orthorhombic gallium tantalate (GaTaO4) (space group Pnc2), calculated at 600 K; r2SCAN; frequency below which heat is carried in 100 nm grains (50%) 86 cm-1; frequency below which heat is carried in 100 nm grains (90%) 376 cm-1
monoclinic NaCr3O8 (space group C2/m), calculated at 300 K; r2SCAN+U; frequency below which heat is carried in 100 nm grains (50%) 84 cm-1; frequency below which heat is carried in 100 nm grains (90%) 316 cm-1
tetragonal InGaN2 (space group I-42d), calculated at 600 K; r2SCAN; frequency below which heat is carried in 100 nm grains (50%) 109 cm-1; frequency below which heat is carried in 100 nm grains (90%) 216 cm-1
monoclinic Pd5B2 (space group C2/c), calculated at 300 K; r2SCAN; frequency below which heat is carried in 100 nm grains (50%) 70 cm-1; frequency below which heat is carried in 100 nm grains (90%) 163 cm-1
rhombohedral Ca6P3N (space group R-3), calculated at 600 K; r2SCAN+rVV10; frequency below which heat is carried in 100 nm grains (50%) 54 cm-1; frequency below which heat is carried in 100 nm grains (90%) 161 cm-1
ZrPdSn (space group F-43m), at 600 K; r2SCAN; frequency below which heat is carried in 100 nm grains (50%) 88 cm-1; frequency below which heat is carried in 100 nm grains (90%) 160 cm-1
orthorhombic BaSrMgP2 (space group Cmc21), calculated at 300 K; r2SCAN+rVV10; frequency below which heat is carried in 100 nm grains (50%) 55 cm-1; frequency below which heat is carried in 100 nm grains (90%) 196 cm-1
mullite-type PbAlO(BO3), calculated at 600 K; r2SCAN; frequency below which heat is carried in 100 nm grains (50%) 61 cm-1; frequency below which heat is carried in 100 nm grains (90%) 421 cm-1
tetragonal SnRuSbO6 (space group P42nm), calculated at 600 K; r2SCAN; frequency below which heat is carried in 100 nm grains (50%) 110 cm-1; frequency below which heat is carried in 100 nm grains (90%) 243 cm-1
GeV2O6 (space group P-1), at 600 K; r2SCAN+U; frequency below which heat is carried in 100 nm grains (50%) 132 cm-1; frequency below which heat is carried in 100 nm grains (90%) 364 cm-1
monoclinic La15GdO24 (space group C2), calculated at 600 K; r2SCAN; frequency below which heat is carried in 100 nm grains (50%) 51 cm-1; frequency below which heat is carried in 100 nm grains (90%) 118 cm-1
rhombohedral Ni2CrTi3(PO4)6 (space group R3), calculated at 300 K; r2SCAN+U; frequency below which heat is carried in 100 nm grains (50%) 76 cm-1; frequency below which heat is carried in 100 nm grains (90%) 217 cm-1